DFT results

## hexagonal SiYZn [#194]
r2SCAN results
cell volume: 234.4 Å³
number of formula units Z: 4

## HoFe6Ga6 [Immm]
r2SCAN results
unit cell volume: 367.6 Å³
number of atoms in the cell: 26

## Sn7Pb7Si2 [P3m1]
PBEsol results
unit-cell volume (Z = 1): 565.1 Å³
volume per atom: 35.32 Å³

## tetragonal AlReSi [#107]
r²SCAN+rVV10 results
cell volume V: 80.28 Å³
number of atoms in the cell: 6
volume per atom: 13.38 Å³

## monoclinic C2NbSi [#6]
PET-MAD-S 1.6 (machine-learned potential) results
cell volume V (20 atoms): 245.3 Å³
volume per atom: 12.26 Å³

## orthorhombic CuIr2Sc3 [#65]
r2SCAN results
unit cell volume (Z = 2): 200.4 Å³

## Zr3AlC2 MAX phase [P63/mmc]
PET-OMat-S (machine-learned potential) results
unit-cell volume (12 atoms): 192.1 Å³

## orthorhombic RuW [#74]
PBE results
unit cell volume: 240.7 Å³
number of formula units Z: 8

## rhombohedral BiSSc2 [#166]
LDA results
unit cell volume (hexagonal axes, Z = 3): 246.9 Å³

## tetragonal BiHf2Ir2Sb [#115]
LDA results
volume of the conventional unit cell (6 atoms): 124.5 Å³
volume per atom: 20.74 Å³

## triclinic BSc3Se6 [#2]
r²SCAN+rVV10 results
volume of the unit cell: 455.4 Å³
number of formula units Z: 2

## tetragonal K2La2O10V3 [#139]
PBE results
volume of the conventional unit cell (Z = 2): 439.3 Å³